PET-OMat-S (machine-learned potential) gives intermetallic PdAuAl2 [Pmn2_1, No. 31] a unit cell volume of 133.0 Å³ and a number of atoms in the cell of 8. SCAN+rVV10 predicts that SnF3 [Fm-3m] has a unit cell volume of 652.5 Å³ and a number of atoms in the cell of 32. r²SCAN+rVV10 predicts that SmHCl2 [R3m] has a unit-cell volume (hexagonal axes) of 247.1 Å³, a number of formula units Z of 3 and a volume per atom of 20.59 Å³. PBE gives CdAgPO4 [Cmcm, No. 63] a conventional cell volume (28 atoms) of 363.9 Å³. SevenNet-0 (machine-learned potential) gives Sr2WTeO8 [I-4, No. 82] a cell volume of 370.9 Å³ and a number of atoms in the cell of 24. PBEsol gives Zn6S5Te [P3m1, No. 156] a volume of the unit cell of 247.2 Å³ and a number of atoms in the cell of 12. r2SCAN gives the gadolinium uranium hafnium nitride Gd2UHfN4 [R3m, No. 160] a cell volume V (hexagonal axes, Z = 3) of 338.6 Å³ and a volume per atom of 14.11 Å³. LDA predicts that CdZnSn2O6 [R3] has a unit-cell volume (hexagonal axes) of 357.2 Å³, a number of formula units Z of 3 and a volume per atom of 11.91 Å³. r²SCAN+rVV10 predicts that antiperovskite Ho3InN has a unit cell volume of 107.0 Å³, a number of formula units Z of 1 and a volume per atom of 21.41 Å³. r2SCAN predicts that the barium platinum titanium oxide Ba2PtTiO6 [Fm-3m, No. 225] has a cell volume V (40 atoms) of 515.2 Å³ and a volume per atom of 12.88 Å³. r²SCAN+D3(BJ) predicts that NbRe3Se6Te2 [P3m1, No. 156] has a conventional cell volume of 265.9 Å³ and a number of formula units Z of 1. r2SCAN predicts that the niobium cobalt arsenide NbCoAs [Pnma, No. 62] has a cell volume of 167.2 Å³ and a number of formula units Z of 4.